First-principles data

According to r²SCAN, Fe4GaSb12 (Im-3, cubic) has a total magnetic moment of 0.00 μB per formula unit.
According to r²SCAN, Li2ZnB2O5 (Cm) has a total magnetic moment of 0.00 μB per formula unit.
At the r2SCAN+rVV10 level, ZnGa2SnAs4 (I-4, tetragonal) shows a total magnetic moment of 0.00 μB per formula unit.
At the GGA-PBEsol level, VNbO4 (Cmmm, orthorhombic) (remark: other calculations of this phase find no net moment) shows a total magnetic moment of 1.81 μB per formula unit.
At the r2SCAN+U level, ZnFeInO4 (P2/m, monoclinic) shows a total magnetic moment of 0.00 μB per formula unit.
According to r2SCAN+D3(BJ), CuZrF6 (I4/m, tetragonal) (remark: other calculations of this phase find no net moment) has a total magnetic moment of 1.00 μB per formula unit.
According to GGA-PBEsol, Pd2Co7Sn3 (P3m1) (remark: another spin order may be lower) has a total magnetic moment of 9.02 μB per formula unit.
At the r²SCAN level, 6H-perovskite Ba3FeIr2O9 shows a total magnetic moment of 8.00 μB per formula unit.
According to r²SCAN, Lu2B4O9 (Pc) has a total magnetic moment of 0.00 μB per formula unit.
According to SOGGA, Nb4Rh4Bi3Sb (P-43m, cubic) has a total magnetic moment of 0.00 μB per formula unit.
At the GGA-PBEsol level, K3VBi2O9 (P4/mmm, tetragonal) shows a total magnetic moment of 0.41 μB per formula unit.
At the r2SCAN+rVV10 level, Sn8Po(CN)(SCN)7F8 (Cm, monoclinic) shows a total magnetic moment of 0.00 μB per formula unit.
At the r2SCAN+rVV10 level, KCdSb (P4/nmm) shows a total magnetic moment of 0.00 μB per formula unit.
At the r²SCAN level, SmGaTe2 (R-3m, rhombohedral) (remark: 4f moments left out) shows a total magnetic moment of 0.00 μB per formula unit.
According to r²SCAN, HoHf3TaC5 (R3m, rhombohedral) (remark: 4f moments left out) has a total magnetic moment of 0.00 μB per formula unit.
At the r²SCAN level, MgAl2SiN4 (Pc) shows a total magnetic moment of 0.00 μB per formula unit.